Calculated properties

F2 H1 Tl1 (R-3m, rhombohedral) | PBEsol | conventional cell volume (hexagonal axes, Z = 3) 231.0 Å³
Si23 Sn1 (Pm-3n, cubic) | r²SCAN | conventional cell volume (Z = 2) 1062 Å³ | volume per atom 22.12 Å³
diamond-cubic Ge | GFN1-xTB (tight binding) | conventional cell volume (8 atoms) 195.0 Å³
K1 O2 Y1 (R-3m, rhombohedral) | BLYP | conventional cell volume (hexagonal axes, Z = 3) 202.8 Å³
Bi1 In6 Sn2 (C2/c, monoclinic) | r²SCAN | conventional cell volume (36 atoms) 1012 Å³
La3 O7 Pu1 (Cmcm, orthorhombic) | r²SCAN | conventional cell volume 708.4 Å³ | number of formula units Z 4
TaNb9 (P4/mmm) | r²SCAN | conventional cell volume 180.2 Å³ | number of formula units Z 1
Ag1 Ga1 Sr2 (P4/mmm, tetragonal) | SG4 | conventional cell volume 114.0 Å³ | number of formula units Z 1 | volume per atom 28.49 Å³
VH4O2BrCl (Cm) | PBEsol (remark: not the ground state) | conventional cell volume 236.5 Å³ | number of atoms in the cell 18 | volume per atom 13.14 Å³
Ba2AuSb2Cl (Pm) | r²SCAN+rVV10 | conventional cell volume (Z = 1) 193.1 Å³
Al1 Nb1 O6 Pb2 (Fm-3m, cubic) | HSE06 | conventional cell volume (Z = 4) 479.5 Å³
Hf2Al3Ge3 (P-4m2) | r²SCAN | conventional cell volume (8 atoms) 136.1 Å³